Computed values

Lu-Ni-Pb compound Lu2NiPb2 (C2/m) by r2SCAN → volume of the unit cell 462.8 Å³, number of atoms in the cell 20
yttrium platinum iodide (Y6PtI10) (P-1) by r2SCAN+rVV10 → unit cell volume 626.8 Å³, number of formula units Z 1
TaGeSi (I4mm) by r2SCAN+SOC → unit-cell volume 91.78 Å³, number of atoms in the cell 6
potassium bismuth fluoride (K2BiF7) (P21/c) by HSE06 → cell volume (40 atoms) 681.2 Å³
yttrium bismuth telluride (Y3Bi2Te) (P-3m1) by r2SCAN+rVV10 → unit cell volume 182.9 Å³, number of formula units Z 1
cesium thallium copper oxide (CsTlCu2O2) (P-4) by r2SCAN+U → unit-cell volume 538.3 Å³, number of formula units Z 4
GaB2N2As (P3m1) by PET-OMat-S (machine-learned potential) → cell volume V 63.64 Å³, number of atoms in the cell 6
chalcopyrite MgSiN2 (I-42d) by CHGNet 0.3.0 (machine-learned potential) → unit cell volume (16 atoms) 173.1 Å³